crystal & symmetry & case & functional & average isomer shift relative to the SmPd3 source [mm/s] \\
\hline
Gd2Ge2O7 & P-1 & 155Gd Mössbauer spectrum & r2SCAN & 0.56 \\